| Crystal | Space group | System | Functional | Result |
|---|---|---|---|---|
| Ca3AlP3 | No. 62 | Nd at the Ca position, 4c position, (x, y, z) = (0.07, 0.25, 0.1), growth chemical potentials minimizing the defect's E_form | r2SCAN with HSE06 band edges | E_form (EF at midgap) 0.02 eV |
| Rb2NaVF6 | No. 166 | - | r2SCAN+U | electric field gradient (EFG) Vzz at rubidium nuclei 0.34 ×10²¹ V/m²; η of the EFG at Rb 0.00; absolute value of eQV_zz/h at the rubidium nucleus 1.11 MHz; highest zero-field quadrupole resonance frequency of the Rb nuclei 0.554 MHz; electric field gradient (EFG) Vzz at sodium nuclei -0.018 ×10²¹ V/m²; η of the EFG at Na 0.00 |
| Ba2Au3CuAs4 | No. 21 | Ag at the Au position (5-fold site), substituted fraction x = 1/9 | r2SCAN+SOC | density of states within about 0.4 eV of the Fermi energy 0.355 states/eV per atom |
| Ca4PtCu3 | Pmm2 | - | r2SCAN | σ_abs/V for a small spherical nanoparticle in water at λ = 400–700 nm 30 μm²/μm³; σ_abs/V for a small spherical nanoparticle in water at λ = 700–1350 nm 7.8 μm²/μm³ |
| FrNa2LiCu2P2 | No. 12 | external pressure of 3 GPa | HSE06 | calculated energy gap 1.0 eV |
| Ti5NbAl2 | No. 139 | - | r2SCAN | formation energy from the elements -0.2 eV atom⁻¹ |
| interface of AlAs0.25P0.5Sb0.25 with Al0.125Ga0.875P0.625Sb0.375, strained to InP (001) | - | - | HSE06 + SOC | valence band lineup (AlAs0.25P0.5Sb0.25 measured from Al0.125Ga0.875P0.625Sb0.375) -0.487 eV; calculated energy gap of AlAs0.25P0.5Sb0.25 1.319 eV; calculated energy gap of Al0.125Ga0.875P0.625Sb0.375 0.989 eV |
| Li2PdGa | No. 216 | - | r2SCAN | interband imaginary permittivity ε″ at 0.5 eV 31; interband imaginary permittivity ε″ at 0.75 eV 36; interband imaginary permittivity ε″ at 1 eV 28; interband imaginary permittivity ε″ at 1.25 eV 14; interband imaginary permittivity ε″ at 1.5 eV 6.1; interband imaginary permittivity ε″ at 2 eV 2.9 |
| Ge2VO6 | No. 15 | - | r2SCAN+U | Ge 4s orbital occupancy per atom 0.5; normalized first moment of the occupied Ge 4s projected density of states about the VBM -8.78 eV; Ge 4p orbital occupancy per atom 0.9; normalized first moment of the occupied Ge 4p projected density of states about the VBM -5.58 eV; V 3d orbital occupancy per atom 2.9; normalized first moment of the occupied V 3d projected density of states about the VBM -3.64 eV |
| NbPdGa | I4mm | - | r2SCAN | interband imaginary permittivity ε″ at 0.5 eV 11; interband imaginary permittivity ε″ at 0.75 eV 23; interband imaginary permittivity ε″ at 1 eV 38; interband imaginary permittivity ε″ at 1.25 eV 36; interband imaginary permittivity ε″ at 1.5 eV 30; interband imaginary permittivity ε″ at 2 eV 22 |
| Sr3Cu2Ge4 | No. 12 | - | r2SCAN | CIELAB lightness L* 71; colour parameter a* -3; colour coordinate b* 2; C*ab 3 |
| CuZn3C2 | No. 156 | - | r2SCAN | calculated energy gap 0.0 eV |
| Cs2ZnP2Se6 | No. 2 | - | r2SCAN+rVV10 | formation energy from the elements -0.8 eV atom⁻¹ |
| W8AlB3 | No. 89 | - | PET-OMat-S (machine-learned potential) | polycrystalline shear modulus in the Voigt-Reuss-Hill approximation 133.8 GPa; isotropic Young's modulus in the Voigt–Reuss–Hill (VRH) scheme 347.6 GPa; highest Gamma-point phonon wavenumber of the calculated cell 567.4 cm^-1; isotropic Poisson ratio (VRH) 0.299; polycrystalline longitudinal sound velocity 5.387 km/s; aggregate shear-wave velocity VS 2.887 km/s |
| CaAu6Zn | No. 123 | - | r2SCAN | Ca 3d projected DOS at the Fermi level (states/eV per Ca atom) 0.33; Au 5d projected DOS at the Fermi level (states/eV per Au atom) 0.064; Zn 3d projected DOS at the Fermi level (states/eV per Zn atom) 0.006 |
| AgAu2SiTe4 | No. 121 | - | r2SCAN+rVV10 | elastic constant C11 67.1 GPa; elastic constant C12 55.6 GPa; elastic constant C13 54.1 GPa; elastic constant C33 67.9 GPa; elastic constant C44 18.2 GPa; elastic constant C66 18.1 GPa |
| InSn3C3N | No. 6 | - | LAK | harmonic mean of the directional hole effective masses 0.295 m₀ |
| CsThBS4 | No. 11 | - | r2SCAN+rVV10 shifted to the HSE06 gap | n(0) 2.31; electronic part of the relative permittivity (εel) 5.34; real part of the complex refractive index at 589 nm 2.42; double refraction at long wavelengths 0.105; double refraction for 589 nm light 0.139; reciprocal dispersive power 16 |
| SrNbH5 | No. 58 | - | r2SCAN | me*[100] 0.10 m₀; effective mass of electrons along the crystallographic c axis 0.96 m₀; effective electron mass in the b direction 27 m₀ |
| Nb3S4 | No. 148 | - | r2SCAN+rVV10 | volumetric mass density 4.55 g cm⁻³; E_compound − E_competing phases 240 meV atom⁻¹; cohesive energy 5.73 eV atom⁻¹; Fermi-level density of states 0.56 per eV per atom |
| CaCuAl | Pnma | - | r2SCAN | distance between the nearest copper and aluminum atoms 2.50 angstrom; distance between the nearest calcium and copper atoms 2.95 angstrom |
| AuSnAs | C2 | - | r2SCAN+rVV10 | modulus of elasticity in shear 29.3 GPa; Young's modulus 75.9 GPa; transverse contraction ratio 0.30; volumetric mass density 8.86 g cm⁻³; bulk modulus under hydrostatic loading 44.6 GPa; A^U 4.2 |
| Ag5AuSc2Sb4S12 | No. 2 | - | r2SCAN+rVV10 | volumetric mass density 4.72 g cm⁻³; cohesive energy 3.76 eV atom⁻¹ |
| Cu4ZnAl3 | No. 51 | - | r2SCAN | bare plasma frequency ωpl 6.42 eV; vF,rms 10.8 ×10⁵ m/s; product of electrical resistivity ρ and carrier mean free path λ 13.5 ×10⁻¹⁶ Ω m²; ωp,min 6.10 eV; maximum plasma frequency 6.94 eV; ρ0λ along the best axis 12.3 ×10⁻¹⁶ Ω m² |